compound	space group	system	lab value	theory	remark	result
InRuO<sub>4</sub> (indium ruthenium oxide)	P2/c, no. 13	-	-	DFT-HSE06	-	electronic dielectric constant 6.63; refraction index 2.58; linear birefringence 0.263; optical reflectivity at photon energies below E<sub>g</sub> 0.194; electronic polarisability 10.9 Å³ per formula unit
ordered Hf<sub>0.5</sub>Zr<sub>0.5</sub>Ge	Pmc2<sub>1</sub>, no. 26	-	-	DFT-r2SCAN	-	atomic volume 18.5 Å³/atom
LaNiPN	P4/nmm	-	-	DFT-r2SCAN	-	lightness (L*) 60; CIELAB red-green coordinate a* -2; b* value -6; C* 7
(H<sub>3</sub>O)<sub>2</sub>ZrF<sub>6</sub>	C2/c, no. 15	holes	-	HSE06 + spin-orbit coupling	The holes are so heavy that they may hop rather than move in bands, which the calculation assumes	S (600 K, doping 1e+18 cm⁻³) 872 μV/K; S (600 K, doping 1e+19 cm⁻³) 674 μV/K; S (600 K, doping 1e+20 cm⁻³) 475 μV/K; S (600 K, doping 1e+21 cm⁻³) 275 μV/K
intermetallic SrNiGa<sub>2</sub>	Cmcm, no. 63	-	-	DFT-r2SCAN	-	DOS within ~0.2 eV of E<sub>F</sub> 0.554 states/eV per atom
Ta4Fe3	P6/mmm	-	-	DFT-r2SCAN	-	atomic volume 15.0 Å³/atom
AgHg<sub>2</sub>AlTe<sub>4</sub> (silver mercury aluminum telluride)	I-42m, no. 121	electrons	-	r2SCAN + spin-orbit coupling	The undoped crystal's own electrons and holes change the coefficient by 10 μV/K or more up to 10¹⁸ per cm³ at 600 K and up to 10¹⁸ at 900 K, and the second set's often at heavier doping and lower temperature too. Those values hang on the gap, and on giving electrons and holes the same relaxation time. r2SCAN usually makes a gap too narrow. HSE06 gives these bands a gap of 0.74 eV	peak thermoelectric power factor per relaxation time at 300 K for a thermopower magnitude of 100 μV/K or more 0.80 ×10¹⁰ W/(m K² s); peak thermoelectric power factor per relaxation time at 600 K for a thermopower magnitude of 100 μV/K or more 2.6 ×10¹⁰ W/(m K² s)
La<sub>5</sub>Pt<sub>2</sub>O<sub>12</sub> (lanthanum platinum oxide)	C2/m, no. 12	-	-	DFT-r2SCAN	-	C11 244 GPa; C12 95.4 GPa; C13 103 GPa; C22 247 GPa; C23 87.4 GPa; C33 185 GPa
Ni3Cu	Pm-3m	(111) surface, ending in Ni3Cu over Ni3Cu	-	DFT-r2SCAN	-	surface energy γ 1.98 J m⁻²
intermetallic SrY<sub>4</sub>Ag<sub>5</sub>	P4/mmm, no. 123	-	-	DFT-r2SCAN	-	imaginary dielectric function ε<sub>2</sub> (interband only) at 3 eV 6.2; imaginary dielectric function ε<sub>2</sub> (interband only) at 5 eV 4.9
Ni<sub>4</sub>GaGe<sub>3</sub> (nickel gallium germanide)	Cm, no. 8	-	-	DFT-r2SCAN	-	hyperbolic window width 0.00 eV; mean ε2 over 800–2500 nm (interband only, no Drude term) 27
C<sub>13</sub>H<sub>22</sub>SSi<sub>2</sub>	P-1, no. 2	-	-	r2SCAN+rVV10	-	bulk-to-shear modulus ratio 1.75; longitudinal sound velocity 3.48 km s⁻¹; shear sound velocity 1.98 km s⁻¹; Debye-averaged speed of sound 2.21 km s⁻¹; T<sub>Debye</sub> 303 K; lower limit of lattice thermal conductivity 0.88 W m-1 K-1
intermetallic NiPt<sub>4</sub>Au	P4/mmm, no. 123	-	-	DFT-r2SCAN	-	net spin moment 0.33 μB per atom
YScRuAg	P4mm	-	-	DFT-r2SCAN	-	C11 180 GPa; C12 55.4 GPa; C13 68.7 GPa; C33 121 GPa; C44 39.7 GPa; C66 29.6 GPa
intermetallic Li<sub>3</sub>Au(110) slab	Fm-3m, no. 225	top layer Li<sub>3</sub>Au, then Li<sub>3</sub>Au	-	DFT-r2SCAN	-	work function φ 3.15 eV
SrCuAs	I41md	-	-	DFT-r2SCAN	-	nearest-neighbour Cu–As distance 2.45 Å; nearest-neighbour Sr–Cu distance 3.23 Å
YSbO<sub>3</sub>	R-3, no. 148	-	-	DFT-HSE06	-	net spin moment 0.00 μB per atom
C1 Ga1 Ti2 V1	P4/mmm	-	-	DFT-r2SCAN	-	solar absorptance of an opaque sample 48 %; visible light transmission (VLT) through a 10 nm film 21 %; hyperbolic window width 0.00 eV; mean ε2 over 800–2500 nm (interband only, no Drude term) 28
LiBiMgF<sub>6</sub> (lithium bismuth magnesium fluoride)	P-31c, no. 163	-	-	DFT-r2SCAN	-	m<sub>e</sub>* 1.20 m_0
AgPS	Pnma, no. 62	-	-	DFT-r2SCAN	-	shear modulus G 19 GPa; Young's modulus 51 GPa
bcc Mo (100) grown on tetragonal CuGaSe<sub>2</sub> (110), fit 3	-	-	-	r2SCAN+rVV10	this method failed a lab check: work of separation	work of separation W<sub>sep</sub> 2.74 J m⁻²
K<sub>2</sub>NaPbF<sub>6</sub> (potassium sodium lead fluoride)	P2<sub>1</sub>/c, no. 14	-	-	DFT-r2SCAN	-	net spin moment 0.00 μB per atom
K<sub>2</sub>U<sub>3</sub>O<sub>8</sub>(IO<sub>3</sub>)<sub>4</sub>	P-1, no. 2	-	-	DFT-HSE06	-	theoretical bandgap energy 4.05 eV
GdSF (gadolinium fluorosulfide)	P4/nmm, no. 129	-	density 6.85 g/cm³ (tetragonal PbFCl type, X-ray density)	DFT-r2SCAN	-	shear modulus G 58.1 GPa; Young's modulus 148 GPa; Poisson ratio 0.28; mass density 6.86 g cm⁻³; bulk modulus B 111 GPa; universal anisotropic index 0.10